Calculated properties

According to r2SCANh, Pt31GeS32 (Imm2) has a cell volume (Z = 2) of 2385 Å³.

According to PBEsol, Ba2Na2H3F3 (P-4m2) has a cell volume (Z = 1) of 148.1 Å³.

At the PET-OMAD-S (machine-learned potential) level, Ti3SiO8 (C2/m) shows a cell volume of 232.0 Å³ and a number of atoms in the cell of 24.

According to PET-OMat-S (machine-learned potential), Zn2GeSiN4 (I-4) has a cell volume of 177.7 Å³ and a number of formula units Z of 2.

At the MACE-MPA-0 (machine-learned potential) level, InAl2Sb3 (I-4m2) shows a cell volume (12 atoms) of 381.8 Å³.

According to PET-OMat-S (machine-learned potential), Mo2W3Si10 (C2/m) has a cell volume of 409.0 Å³, a number of formula units Z of 2 and a volume per atom of 13.63 Å³.

According to HISS, Al2C (P63/mmc) has a cell volume of 77.45 Å³ and a number of formula units Z of 2.

According to PBEsol, ordered Hf0.5Zr0.5O2 (P21/c) has a cell volume (12 atoms) of 150.4 Å³ and a volume per atom of 12.53 Å³.

At the r2SCAN level, Ba2Pt4In3Bi (P-4m2) shows a cell volume of 249.9 Å³ and a number of atoms in the cell of 10.

At the r2SCAN level, La2OC2N4 (C2/c) shows a cell volume of 500.8 Å³ and a number of atoms in the cell of 36.

According to r2SCAN+rVV10, AuCsSiS3 (C2/m) has a cell volume (Z = 4) of 671.3 Å³.

At the r2SCAN level, alpha-magnesium hydride (P42/mnm) shows a cell volume (Z = 2) of 60.30 Å³.